Within r2SCAN+rVV10, a sheet of Ge2ZrF8 (space group C2/m) (2 layers) is found to have a calculated band-gap energy of 4.9 eV. ordered Mg0.5Cd0.5Te (space group P-4m2) (+2.4% (001) biaxial strain, out-of-plane dimension fixed) was studied in evGW0@r2SCAN, where its calculated band-gap energy equals 2.6 eV. Within HSE06, BiCs2Tl (space group P21/m) is found to have a calculated band-gap energy of 0.7 eV. Within LAK, Ta3Pd2 (space group I4/mmm) (+3% biaxial strain in the (100) plane) is found to have a calculated band-gap energy of 0.0 eV.